First-principles data

Bi2La5O12 (space group C2/m)
functional: r²SCAN
least plasma energy over polarisations: 0.45 eV
ratio of the second-greatest to the greatest of the three principal plasma energies: 0.29
share of sunlight that a flat surface absorbs: 84 %
transmittance of daylight through a film 10 nm thick: 91 %
plasmonic quality −ε1/ε2 at 633 nm: 0.00
reflectance at 633 nm: 14 %